| formula | space group | functional | remark | electronic density of states near the Fermi level (within about 0.2 eV) [states/eV per atom] | spin polarization ratio near the Fermi energy [%] |
|---|---|---|---|---|---|
| Pd3FeZn2 | P4/mmm | HSE06 | doubtful: the run may have ended in a false, metastable or unconverged electronic or spin state | 0.217 | -16.87 |